tetragonal MnCaBaH₇ (space group P-42₁m) by PBEsol -> cell volume 214.4 Å³, number of formula units Z 2
monoclinic Pd₈GeSi₇ (space group Pm) by PBE -> unit-cell volume 243.8 Å³, number of formula units Z 1
SiSn (space group F-43m) by PET-OMAD-S (machine-learned potential) -> volume of the unit cell 215.3 Å³, number of atoms in the cell 8
cubic ZnWTi₂ (space group Fm-3m) by vdW-DF2 -> unit cell volume 267.1 Å³, number of formula units Z 4
cubic AlGaPdNi (space group F-43m) by optB88-vdW -> unit cell volume 216.4 Å³, number of formula units Z 4
Ti2MnIr (space group P4/mmm) by LDA -> volume of the unit cell 52.96 Å³, number of formula units Z 1
rhombohedral CoMn (space group R-3m) by MEAM (force field) -> volume of the conventional unit cell (hexagonal axes, Z = 3) 69.07 Å³
orthorhombic NbLaO₄ (space group Cmmm) by SevenNet-l3i5 (machine-learned potential) -> unit cell volume 182.5 Å³, number of atoms in the cell 12
hcp Y (space group P63/mmc) by MACE-MPA-0 (machine-learned potential) -> volume of the unit cell (2 atoms) 64.87 Å³
tetragonal ZrGaAuO₄ (space group P4/nmm) by r2SCAN -> cell volume V 216.3 Å³, number of atoms in the cell 14, volume per atom 15.45 Å³
InAlGa2P2Bi2 (space group Amm2) by GAM -> unit cell volume 465.2 Å³, number of formula units Z 2, volume per atom 29.07 Å³
cubic TaK₃Te₄ (space group I-43m) by PET-OMat-S (machine-learned potential) -> cell volume 647.1 Å³, number of atoms in the cell 16, volume per atom 40.44 Å³
trigonal ZnHg₂Mg₃Te₆ (space group P3m1) by PET-MAD-S 1.6 (machine-learned potential) -> cell volume V (Z = 1) 401.4 Å³
trigonal AlLaP₂ (space group P3m1) by PET-OMAD-S (machine-learned potential) -> volume of the conventional unit cell (4 atoms) 107.6 Å³
cubic OsPa₄Te₃ (space group Im-3m) by r2SCAN -> unit-cell volume (Z = 2) 407.4 Å³, volume per atom 25.46 Å³
trigonal MoCr₂ZrN₄ (space group P3m1) by r2SCAN (remark: not the ground state) -> unit cell volume 81.52 Å³, number of atoms in the cell 8
monoclinic PtRh₆Fe₂ (space group C2/m) by r2SCAN -> volume of the unit cell (Z = 2) 245.9 Å³, volume per atom 13.66 Å³
monoclinic MnPt₂Fe (space group C2/m) by HSE06 (remark: doubtful: the cell isn't fully relaxed) -> cell volume 119.5 Å³, number of formula units Z 2, volume per atom 14.94 Å³
triclinic VAl₂₄Y₇O₄₈ (space group P1) by r2SCAN -> volume of the unit cell 848.0 Å³, number of atoms in the cell 80, volume per atom 10.60 Å³
rhombohedral ScKSe₂ (space group R-3m) by r2SCAN -> volume of the unit cell (hexagonal axes) 313.6 Å³, number of atoms in the cell 12
tetragonal Mn₈Li₃O₁₆ (space group P-4m2) by PBE+U -> volume of the unit cell (27 atoms) 293.2 Å³
monoclinic Cu₂PtTi (space group P2₁/m) by r2SCAN -> volume of the conventional unit cell (8 atoms) 108.8 Å³, volume per atom 13.60 Å³
monoclinic MoZr₃C₄ (space group C2/m) by PBEsol -> unit cell volume 190.4 Å³, number of formula units Z 2
orthorhombic Sn₂RhIr₃Ti₂ (space group C222) by r2SCAN -> unit cell volume (Z = 2) 250.8 Å³